First-principles data

## sodium hexachlorozirconate (Na2ZrCl6) (space group Pnnm, No. 58)
r²SCAN results
net magnetic moment μ: 0.0 Bohr magnetons per atom

## K2Tl2V2O7 (space group P-3m1, No. 164)
r²SCAN results
electron effective mass: 1.63 m0

## Gd2Mg2Ni2Cd (space group Cmmm, No. 65)
r²SCAN results
largest atom-resolved magnetic moment: 7.08 Bohr magnetons
μ_0M_s: 0.00 T
magnitude of the spin polarisation P at the Fermi energy: 0.0 %
energy of the lowest non-ferromagnetic order relative to the ferromagnetic state: -12 meV per magnetic atom

## palladium (100) coated with MgO, then NiO, then MgO at a strain of +2%
PBE+U results
work function: 3.36 eV
ordering energy E_order: 89.8 meV
film stress–thickness product: -13.2 N/m
separation work: 0.743 J m⁻²

## tin disulfide (SnS2), neutral sulfur-on-tin antisite defect (S(Sn)) in a sheet, 36-atom cell, Sn-rich
PBEsol+D3(BJ) results
remark: doubtful: it includes the strain energy of another functional's geometry
defect formation energy: 3.4 eV

## cubic perovskite CsCaF3 (space group Pm-3m)
r²SCAN results
computed band gap: 8.0 eV

## PdSnSe (space group P213)
r2SCAN+rVV10 results
enthalpy of formation: -0.5 eV/atom

## NaInO2 (space group R-3m)
PET-OMAD-S (machine-learned potential) results
GH: 56.93 GPa
Hill Young's modulus EH: 141.9 GPa
c11: 216.2 GPa
c12: 72.02 GPa
c13: 39.53 GPa
c33: 137.2 GPa

## Zr3Ti2Ge3 (space group P63/mcm, No. 193)
revTPSS results
density of states within about 0.4 eV of the Fermi energy: 0.577 states/eV per atom

## CdPb (space group P4/mmm, No. 123)
LAK results
computed band gap: 0.0 eV

## Nb7Mo2Pd (space group R-3m)
rev-vdW-DF2 results
calculated density: 9.27 g/cc
electronic density of states at the Fermi level N(EF): 0.88 per eV per atom

## wurtzite boron phosphide (space group P63mc, No. 186), -1.2% biaxial strain in the (11-20) plane
WC results
computed band gap: 0.7 eV
experiment: unstrained BP (zinc blende, F-43m): band gap 2.0 eV